Calculated properties

As2Te2S in P-1; r2SCAN + spin-orbit coupling (remark: The undoped crystal's own electrons and holes change the coefficient by 10 μV/K or more up to 10¹⁹ per cm³ at 600 K and up to 10²⁰ at 900 K, and the second set's often at heavier doping and lower temperature too. Those values, of which some even have their sign reversed, hang on the gap, and on giving electrons and holes the same relaxation time. r2SCAN usually makes a gap too narrow. HSE06 gives these bands a gap of 0.74 eV); lowest principal conductivity over scattering time at 300 K without doping 0.00019 ×10¹⁸ per Ω m s; lowest principal conductivity over scattering time at 600 K without doping 0.031 ×10¹⁸ per Ω m s; lowest principal conductivity over scattering time at 900 K without doping 0.20 ×10¹⁸ per Ω m s
magnesium lead tin telluride MgPbSn2Te4 in Imma, Imma order with 62% unlike pairs; r2SCAN; energy relative to the P2/m ordering 1.354 meV per atom
La2Ir2Al3 intermetallic in C2/m; r2SCAN; width of the hyperbolic frequency range 0.00 eV; interband ε2 averaged over 800–2500 nm 33
yttrium tin sulfide Y2SnS in R-3m; HSE06; calculated band gap including spin-orbit coupling 0.00 eV